formula  space group  system  theory  result
tetragonal Zn5In2S8  I-4m2, #119  In on the Zn site (In_Zn)  r2SCAN, against HSE06's band edges  defect's donor level, below the conduction-band bottom 0.08 eV; defect's deepest level, from the nearer band edge 0.08 eV
rhombohedral Tl8Ge5O14  R-3c, #167  H at an interstitial site (H_i)  r2SCAN, against HSE06's band edges  defect's donor level, below the conduction-band bottom 0.74 eV; defect's acceptor level, above the valence-band top 2.27 eV; defect's deepest level, from the nearer band edge 0.74 eV; formation energy of interstitial H⁺ at the valence-band top, from H2 gas -0.71 eV
gamma-tantalum oxynitride  -  Cl at an interstitial site (Cl_i)  r2SCAN, against HSE06's band edges  defect's donor level, below the conduction-band bottom 2.30 eV; defect's deepest level, from the nearer band edge 1.07 eV; defect's acceptor level, above the valence-band top 1.07 eV
orthorhombic Ca2ZrO4  Pbam, #55  Co at an interstitial site (Co_i)  r2SCAN, against HSE06's band edges  defect's donor level, below the conduction-band bottom 1.59 eV; defect's acceptor level, above the valence-band top 4.63 eV; defect's deepest level, from the nearer band edge 2.57 eV
tetragonal CuAlSi2P4  I-4, #82  H at an interstitial site (H_i)  r2SCAN, against HSE06's band edges  defect's donor level, below the conduction-band bottom 0.52 eV; defect's acceptor level, above the valence-band top 1.12 eV; defect's deepest level, from the nearer band edge 0.52 eV; formation energy of interstitial H⁺ at the valence-band top 0.85 eV
4H-SiC  P63mc  Mo on Si's site  r2SCAN, against HSE06's band edges  defect's donor level, below the conduction-band bottom 1.77 eV; defect's deepest level, from the nearer band edge 1.37 eV
orthorhombic PZO (PbZrO3)  Pbam, #55  vanadium atom occupying a Zr lattice site  r2SCAN, against HSE06's band edges  defect's donor level, below the conduction-band bottom 1.95 eV; defect's acceptor level, above the valence-band top 2.36 eV; defect's deepest level, from the nearer band edge 1.91 eV
Sc2TiO5  Cmc21  V on Sc's site  r2SCAN, against HSE06's band edges  defect's donor level, below the conduction-band bottom 1.78 eV; defect's deepest level, from the nearer band edge 2.35 eV
dolomite-type SrSn(BO3)2  -  Al at an interstitial site (Al_i)  r2SCAN, against HSE06's band edges  defect's donor level, below the conduction-band bottom 1.75 eV; defect's acceptor level, above the valence-band top 4.02 eV; defect's deepest level, from the nearer band edge 2.18 eV
monoclinic Ag2CdSnSe2S2  C2, #5  Bi atom occupying a S lattice site (Bi_S)  r2SCAN+rVV10, against HSE06's band edges  defect's donor level, below the conduction-band bottom 0.32 eV; defect's deepest level, from the nearer band edge 0.32 eV
MgBe2S3  Cc  Ge on S's site  r2SCAN, against HSE06's band edges  defect's donor level, below the conduction-band bottom 2.24 eV; defect's acceptor level, above the valence-band top 2.68 eV; defect's deepest level, from the nearer band edge 1.87 eV
hexagonal gallium sesquisulfide  -  Sb atom occupying a S lattice site (Sb_S)  r2SCAN, against HSE06's band edges  defect's donor level, below the conduction-band bottom 1.55 eV; defect's acceptor level, above the valence-band top 2.40 eV; defect's deepest level, from the nearer band edge 1.38 eV